Formula	Space group	Method	Result
Ir2 Mg1 O6	Cmmm	r2SCAN	volume of the unit cell (36 atoms) 386.3 Å³
Pb3 Sc1	Pm-3m	r2SCAN	volume of the unit cell (4 atoms) 109.4 Å³